First-principles data

Crystal & Space group & Functional & Result \\
\hline
AgPd$_{2}$F$_{6}$ & No. 136 & r2SCAN shifted to the HSE06 gap & refractive index perpendicular to the c axis at 589 nm 2.50; index of refraction along c at a wavelength of 589 nm 2.87 \\
K$_{2}$CuMgCl$_{5}$ & No. 36 & r2SCAN+rVV10 shifted to the HSE06 gap & index of refraction for a-polarized light (589 nm) 1.72; index of refraction along b at a wavelength of 589 nm 1.69; index of refraction along c at a wavelength of 589 nm 1.70 \\
Rb$_{5}$PaSe$_{5}$ & No. 12 & r2SCAN shifted to the HSE06 gap with spin–orbit coupling & principal refractive index at 589 nm (16° from a) 2.18; principal index of refraction at λ = 589 nm with vibration direction 37° from c 2.21; index of refraction along b at a wavelength of 589 nm 2.39 \\
ErDy2Rb3O6 & #12 & r2SCAN shifted to the HSE06 gap & RI (λ = 589 nm, ⊥ ab plane) 1.81; index of refraction for a-polarized light (589 nm) 1.88; index of refraction along b at a wavelength of 589 nm 1.88 \\